monoclinic cadmium mercury zinc selenide (CdHgZn3Se5) [Cm] / r2SCAN50 (remark: doubtful) / absorption index k at 589 nm 0.000